compound & space group & theory & remark & surface G₀W₀ ionization energy (IE) of the lowest-energy facet [eV] & depth of the G0W0 quasiparticle conduction band edge below the vacuum level [eV] \\
\hline
monoclinic Ag$_{2}$CdSiTeS$_{3}$(111) surface & #8 & band alignment in G0W0 (on r2SCAN's bands) & a learned potential puts a cut that couldn't be used 0.06 J/m² lower & 6.24 & 4.56 \\